DFT results

Crystal, Theory, Remark, Thermopower at 300 K [μV K⁻¹]
amorphous Cu43B30Ni16Zr11, DFT (r2SCAN), a learned potential made the glass; not converged, 0.5